Calculations on Sc$_2$NbZn (space group P4/mmm, tetragonal) with DFT (r2SCAN) yield a ΔE$_{hull}$ of 119 meV/atom, a crystal binding energy relative to isolated atoms of 4.09 eV atom⁻¹, a density of states at the Fermi level of 0.79 per eV per atom, a bare electronic specific heat coefficient γ of 7.40 mJ/(mol K²) and a ρ of 5.28 g cm⁻³. Calculations on YSc$_4$S$_5$ (space group Immm, orthorhombic) with DFT (r2SCAN) yield a ΔE$_{hull}$ of 29 meV/atom, a crystal binding energy relative to isolated atoms of 5.62 eV atom⁻¹, a density of states at the Fermi level of 0.51 per eV per atom, a bare electronic specific heat coefficient γ of 12.0 mJ/(mol K²) and a ρ of 3.87 g cm⁻³.